DFT results

We ran r2SCAN on tetragonal Mg2Au5Ga intermetallic (I4/mmm) and found that its E above hull is 64 meV per atom, its E_coh per atom is 3.28 eV per atom, its electronic DOS g(EF) is 0.26 per eV per atom, its unenhanced Sommerfeld coefficient γ is 4.96 mJ/(mol K²), its density is 13.31 g/cc and its DFT+SOC formation energy is -0.369 eV per atom.

When monoclinic La2ScAlO6 (lanthanum scandium aluminum oxide) (P21/c) is calculated with r2SCAN, the Cv (T = 50 K) is 29 J/(mol K), the Cv (T = 100 K) is 78 J/(mol K), the Cv (T = 200 K) is 155 J/(mol K), the Cv (T = 298 K) is 194 J/(mol K), the Cv (T = 600 K) is 233 J/(mol K) and the Cv (T = 1000 K) is 243 J/(mol K).

We ran r2SCAN on ScRhSn (P-62m) and found that its E above hull is 0.0 meV per atom, its E_coh per atom is 5.15 eV per atom, its electronic DOS g(EF) is 0.52 per eV per atom, its unenhanced Sommerfeld coefficient γ is 3.72 mJ/(mol K²), its density is 7.91 g/cc and its DFT+SOC formation energy is -0.902 eV per atom.

When orthorhombic Cu3ScO6 (copper scandium oxide) (Cmmm) is calculated with r2SCAN, the phonon contribution to the entropy (T = 50 K) is 7 J/(mol K), the phonon contribution to the entropy (T = 100 K) is 33 J/(mol K), the phonon contribution to the entropy (T = 200 K) is 105 J/(mol K), the phonon contribution to the entropy (T = 298 K) is 171 J/(mol K), the phonon contribution to the entropy (T = 600 K) is 320 J/(mol K) and the phonon contribution to the entropy (T = 1000 K) is 442 J/(mol K).

When langasite-type Ba3Zn3TeO14P2 is calculated with r2SCAN, the phonon contribution to the entropy (T = 50 K) is 53 J/(mol K), the phonon contribution to the entropy (T = 100 K) is 161 J/(mol K), the phonon contribution to the entropy (T = 200 K) is 354 J/(mol K), the phonon contribution to the entropy (T = 298 K) is 508 J/(mol K), the phonon contribution to the entropy (T = 600 K) is 840 J/(mol K) and the phonon contribution to the entropy (T = 1000 K) is 1113 J/(mol K).

When monoclinic Sc2Rh4Ga3 intermetallic (C2/m) is calculated with r2SCAN, the E above hull is 90 meV per atom, the E_coh per atom is 5.13 eV per atom, the electronic DOS g(EF) is 0.25 per eV per atom, the unenhanced Sommerfeld coefficient γ is 5.22 mJ/(mol K²) and the density is 8.68 g/cc.

We ran r2SCAN on CaIn2O4 (Fd-3m) and found that its Cv (T = 50 K) is 21.0 J/(mol K), its Cv (T = 100 K) is 58.1 J/(mol K), its Cv (T = 200 K) is 114.8 J/(mol K), its Cv (T = 298 K) is 141.4 J/(mol K), its Cv (T = 600 K) is 165.2 J/(mol K) and its Cv (T = 1000 K) is 170.8 J/(mol K).

We ran r2SCAN on monoclinic Fe3Pd8 intermetallic (C2/m) and found that its E above hull is 7 meV per atom, its E_coh per atom is 4.41 eV per atom, its electronic DOS g(EF) is 0.49 per eV per atom, its unenhanced Sommerfeld coefficient γ is 12.5 mJ/(mol K²) and its density is 10.73 g/cc.

When PO2F (P212121) is calculated with r2SCAN+rVV10, the phonon contribution to the entropy (T = 50 K) is 8.4 J/(mol K), the phonon contribution to the entropy (T = 100 K) is 23.6 J/(mol K), the phonon contribution to the entropy (T = 200 K) is 50.4 J/(mol K), the phonon contribution to the entropy (T = 298 K) is 73.2 J/(mol K), the phonon contribution to the entropy (T = 600 K) is 124.8 J/(mol K) and the phonon contribution to the entropy (T = 1000 K) is 170.4 J/(mol K).

When Sr2GaSbSe5 (Cmc21) is calculated with r2SCAN+rVV10, the phonon contribution to the entropy (T = 50 K) is 55.8 J/(mol K), the phonon contribution to the entropy (T = 100 K) is 149.4 J/(mol K), the phonon contribution to the entropy (T = 200 K) is 282.6 J/(mol K), the phonon contribution to the entropy (T = 298 K) is 367.2 J/(mol K), the phonon contribution to the entropy (T = 600 K) is 521.1 J/(mol K) and the phonon contribution to the entropy (T = 1000 K) is 635.4 J/(mol K).

When tetragonal NiPd2 intermetallic (I4/mmm) is calculated with PBEsol+DMFT at 600 K with a fixed double counting, the proportion of states on the magnetic ions at the poorer edge of the DMFT band gap, defined as 0 if the gap is absent or set by a broad band is 0.00 % and the electronic heat capacity coefficient by DMFT is 33.9 mJ/(mol K²).

We ran r2SCAN on monoclinic Y2PtAg intermetallic (P21/m) and found that its E above hull is 0.0 meV per atom, its E_coh per atom is 5.05 eV per atom, its electronic DOS g(EF) is 0.59 per eV per atom, its unenhanced Sommerfeld coefficient γ is 5.56 mJ/(mol K²), its density is 8.59 g/cc and its DFT+SOC formation energy is -0.842 eV per atom.